Computed values

O4Pb3Ti (Pnma) was studied in r2SCAN+U+rVV10, where its total spin moment equals 0.00 μB/formula unit. Within DFT-PBEsol, BiDyPt (F-43m) (remark: not the ground state) is found to have a total spin moment of 4.83 μB/formula unit. Within DFT (r2SCAN), PdRe3 (Pm-3m) is found to have a total spin moment of 0.00 μB/formula unit. Within hybrid DFT (HSE06), HfO12Sn4Ti3 (I4mm) is found to have a total spin moment of 0.00 μB/formula unit. Within r2SCAN+U, NaLiCa2Mn2V4(PO4)6 (P1) is found to have a total spin moment of 0.00 μB/formula unit. Within DFT (r2SCAN), CoNi4Rh2Ru5 (Cm) (remark: another spin order may be lower) is found to have a total spin moment of 6.55 μB/formula unit. Within DFT-PBEsol, MnTe2Zn (Cm) is found to have a total spin moment of 0.00 μB/formula unit. Al3Si (Pmma) was studied in DFT (r2SCAN), where its total spin moment equals 0.00 μB/formula unit. Within r2SCAN+rVV10, Br3Fe8Gd8 (P3m1) (remark: the magnetic order is undecided) is found to have a total spin moment of 0.00 μB/formula unit. Co2CsS2 (I4/mmm) was studied in DFT (r2SCAN) (remark: the magnetic order is undecided), where its total spin moment equals 0.00 μB/formula unit. Within DFT (r2SCAN), Fe2IrNiPt (Cm) is found to have a total spin moment of 7.84 μB/formula unit. Within rev-vdW-DF2, tetragonal C2Y is found to have a total spin moment of 0.00 μB/formula unit. Within DFT (r2SCAN), BeCl2 (Ia-3d) is found to have a total spin moment of 0.00 μB/formula unit. CrF2MnO2 (Cmmm) was studied in r2SCAN+rVV10 (remark: another spin order may be lower), where its total spin moment equals 7.00 μB/formula unit. Within r2SCAN+rVV10, Cl4Cs2Sr (I4/mmm) is found to have a total spin moment of 0.00 μB/formula unit. Within B3LYP, Co2B (I4/mcm) is found to have a total spin moment of 2.9 μB/formula unit. Within r2SCAN+rVV10, Na2Mn2P3O9N (P213) (remark: the magnetic order is undecided) is found to have a total spin moment of 0.00 μB/formula unit. Within r2SCAN+U, Cd2F8LiMo (Cmmm) is found to have a total spin moment of 3.0 μB/formula unit. Cl9Cs3Mo2 (P6_3/mmc) was studied in r2SCAN+U+rVV10, where its total spin moment equals 0.00 μB/formula unit. Within DFT (LDA), alpha-PdSn2 is found to have a total spin moment of 0.00 μB/formula unit. Within DFT (LDA), Co6Fe (Cmcm) (remark: another spin order may be lower) is found to have a total spin moment of 11.78 μB/formula unit. Within DFT (r2SCAN), Mg2MnO6Re (R3) (remark: the magnetic order is undecided) is found to have a total spin moment of 0.00 μB/formula unit. Al19Cu6Se32 (P-42m) was studied in DFT (r2SCAN) (remark: the magnetic order is undecided), where its total spin moment equals 0.94 μB/formula unit. Within DFT (r2SCAN), BiCd4O(BO3)3 (Cm) is found to have a total spin moment of 0.00 μB/formula unit.